r2SCAN shifted to the HSE06 gap run on DyNiBi (space group F-43m, No. 216) (remark: 4f levels left out) finished: refractive index at long wavelengths = 4.22, electronic permittivity = 17.8, refractive index at 589 nm = 4.79, onset of direct absorption at 1 per μm = 1.17 eV, calculated onset above band gap = 0.86 eV, onset of direct absorption at 10 per μm = 1.41 eV
r2SCAN+rVV10 shifted to the HSE06 gap run on Sr2InGaTe5 (space group Cmc21, No. 36) finished: refractive index at long wavelengths = 2.99, electronic permittivity = 8.91, refractive index at 589 nm = 3.33, birefringence at long wavelengths = 0.267, birefringence at 589 nm = 0.304, onset of direct absorption at 1 per μm = 1.30 eV
r2SCAN+rVV10 shifted to the HSE06 gap run on C5H3AgBrNO3S (space group C2/c, No. 15) finished: refractive index at long wavelengths = 1.85, electronic permittivity = 3.42, refractive index at 589 nm = 1.89, birefringence at long wavelengths = 0.059, birefringence at 589 nm = 0.068, Abbe number = 28
r2SCAN shifted to the HSE06 gap+SOC run on SbH (space group C2/m) finished: refractive index at long wavelengths = 2.80, electronic permittivity = 7.84, refractive index at 589 nm = 3.58, birefringence at long wavelengths = 0.805, birefringence at 589 nm = 1.623, onset of direct absorption at 1 per μm = 2.02 eV
r2SCAN shifted to the HSE06 gap+SOC run on MgI2 (space group R-3m, No. 166) finished: refractive index at long wavelengths = 2.05, electronic permittivity = 4.19, refractive index at 589 nm = 2.11, birefringence at long wavelengths = 0.038, birefringence at 589 nm = 0.045, Abbe number = 24
r2SCAN shifted to the HSE06 gap+SOC run on ZnAt2 (space group P42/nmc, No. 137) finished: refractive index at long wavelengths = 2.45, electronic permittivity = 6.00, refractive index at 589 nm = 2.67, birefringence at long wavelengths = 0.008, birefringence at 589 nm = 0.004, onset of direct absorption at 1 per μm = 1.45 eV
r2SCAN+rVV10 shifted to the HSE06 gap run on C8H4Cu3N7 (space group C2/c, No. 15) finished: refractive index at long wavelengths = 2.01, electronic permittivity = 4.05, refractive index at 589 nm = 2.10, birefringence at long wavelengths = 0.329, birefringence at 589 nm = 0.392, Abbe number = 14
r2SCAN+rVV10 shifted to the HSE06 gap run on WMoSe2S2 (space group P-3m1) finished: refractive index at long wavelengths = 3.48, electronic permittivity = 12.1, refractive index at 589 nm = 4.48, birefringence at long wavelengths = 0.739, birefringence at 589 nm = 1.755, onset of direct absorption at 1 per μm = 1.97 eV
r2SCAN+rVV10 shifted to the HSE06 gap run on CsCdAuTe2 (space group Cmme, No. 67) finished: refractive index at long wavelengths = 2.50, electronic permittivity = 6.27, refractive index at 589 nm = 2.73, birefringence at long wavelengths = 0.125, birefringence at 589 nm = 0.144, onset of direct absorption at 1 per μm = 2.89 eV
r2SCAN+U+rVV10 shifted to the HSE06 gap run on Cu2MnBr4 (space group I-42m) finished: refractive index at long wavelengths = 1.99, electronic permittivity = 3.96, refractive index at 589 nm = 2.06, birefringence at long wavelengths = 0.002, birefringence at 589 nm = 0.000, Abbe number = 18
r2SCAN+U shifted to the HSE06 gap run on FeCm2SbO7 (space group Imma, No. 74) finished: refractive index at long wavelengths = 2.11, electronic permittivity = 4.47, refractive index at 589 nm = 2.17, birefringence at long wavelengths = 0.059, birefringence at 589 nm = 0.074, Abbe number = 25
r2SCAN+U shifted to the HSE06 gap run on SrMg30CoO32 (space group P4/mmm) finished: refractive index at long wavelengths = 1.70, electronic permittivity = 2.90, refractive index at 589 nm = 1.72, birefringence at long wavelengths = 0.004, birefringence at 589 nm = 0.005, Abbe number = 64
r2SCAN+rVV10 shifted to the HSE06 gap run on Rb2ReI2Cl4 (space group C2/m, No. 12) finished: refractive index at long wavelengths = 1.97, electronic permittivity = 3.89, refractive index at 589 nm = 2.08, birefringence at long wavelengths = 0.182, birefringence at 589 nm = 0.252, Abbe number = 8.9
r2SCAN shifted to the HSE06 gap run on K10PbHf3Mo12O48 (space group R-3, No. 148) finished: refractive index at long wavelengths = 1.90, electronic permittivity = 3.60, refractive index at 589 nm = 1.94, birefringence at long wavelengths = 0.032, birefringence at 589 nm = 0.032, Abbe number = 27
r2SCAN+rVV10 shifted to the HSE06 gap run on PtS2 (space group R-3m, No. 166) finished: refractive index at long wavelengths = 3.10, electronic permittivity = 9.60, refractive index at 589 nm = 3.70, birefringence at long wavelengths = 0.673, birefringence at 589 nm = 0.904, onset of direct absorption at 1 per μm = 2.31 eV
r2SCAN+rVV10 shifted to the HSE06 gap run on C15H16O2S2 (space group P-1, No. 2) finished: refractive index at long wavelengths = 1.82, electronic permittivity = 3.31, refractive index at 589 nm = 1.87, birefringence at long wavelengths = 0.315, birefringence at 589 nm = 0.374, Abbe number = 20